Calculated properties

- AgInZrTe4 [P1]: r2SCAN+rVV10 magnetic moment 0.00 μB per formula unit
- Al1 Mn1 O2 [#166]: r²SCAN (remark: the magnetic order is undecided) net magnetic moment 0.00 μB per formula unit
- BaCrO4 [I-42m]: r2SCAN+rVV10 total magnetic moment 0.00 μB/formula unit
- Ba1 Cl5 Ga1 [#125]: PBE net moment 0.00 μB per formula unit